Calculated properties

crystal; symmetry; experiment; theory; result
Ag4Cu3Ni2; C2/m, #12; -; PBEsol+DMFT; Sommerfeld constant 14.949 mJ/(mol K²)
Mg2TiAl; F222, #22; -; PBEsol+DMFT; Sommerfeld constant 17.144 mJ/(mol K²)
Ca4LaIn5; P4/mmm, #123; -; r2SCAN; "E_above_hull 10 meV/atom; energy of cohesion 3.02 eV per atom; DOS(E_F) 0.49 per eV per atom; bare linear specific-heat coefficient γ_b 11.5 mJ/(mol K²); density 5.03 g/cm^3"
NiV2S6; C2/m; -; PBEsol+DMFT; Sommerfeld constant 20.871 mJ/(mol K²)
FeCo14Zn; Amm2, #38; -; r2SCAN; "E_above_hull 65 meV/atom; energy of cohesion 4.49 eV per atom; DOS(E_F) 0.80 per eV per atom; bare linear specific-heat coefficient γ_b 30.1 mJ/(mol K²); density 8.97 g/cm^3"
Ca2MgPd4Sb3; P-4m2; -; r2SCAN; "E_above_hull 46 meV/atom; energy of cohesion 3.80 eV per atom; DOS(E_F) 0.42 per eV per atom; bare linear specific-heat coefficient γ_b 9.9 mJ/(mol K²); density 6.82 g/cm^3; formation energy per atom including spin-orbit coupling -0.808 eV per atom"
MgBr2; P-3m1, #164; standard entropy 117.2 J/(mol K) (hexagonal, 298 K); r²SCAN+rVV10; "phonon contribution to the entropy (T = 50 K) 15.0 J/(mol K); phonon contribution to the entropy (T = 100 K) 42.3 J/(mol K); phonon contribution to the entropy (T = 200 K) 84.0 J/(mol K); phonon contribution to the entropy (T = 298 K) 111.6 J/(mol K); phonon contribution to the entropy (T = 600 K) 162.6 J/(mol K); phonon contribution to the entropy (T = 1000 K) 200.4 J/(mol K)"
monoclinic KClO3; P21/m, #11; heat capacity 100.3 J/(mol K) (298 K); r2SCAN; "C_V at 50 K 37.0 J/(mol K); C_V at 100 K 61.5 J/(mol K); C_V at 200 K 80.5 J/(mol K); C_V at 298 K 93.0 J/(mol K); C_V at 600 K 112.5 J/(mol K); C_V at 1000 K 119.5 J/(mol K)"